1. CaGe4O9 [C2, no. 5], (010) in-plane biaxial strain of +1%, no out-of-plane cell relaxation: HSE06+BSE refractive index at 589 nm with excitons 1.881
2. tetragonal zirconia, -1% (100) biaxial strain: G0W0+BSE refractive index at 589 nm with excitons 2.348 [measured: ZrO2 (tetragonal, P42/nmc): refractive index = 2.05 (film, visible region, approximate)]